First-principles data

| compound | symmetry | functional | unit cell volume [Å³] | number of atoms in the cell | volume per atom [Å³] |
|---|---|---|---|---|---|
| KH2P | P21/m | r2SCAN meta-GGA | 162.0 | 8 | 20.25 |